Calculations on Ba2In2Se5 (Pbca) with r2SCANh yield a formation enthalpy of -1.6 eV atom⁻¹.